r2SCAN on a learned potential's paths predicts that vacancy-mediated oxygen self-diffusion in SnSr2O4 (Cmce, No. 64) (ion charge: -2, path: the easiest that leads in all three directions) has an activation energy for migration in all three dimensions of 1.60 eV.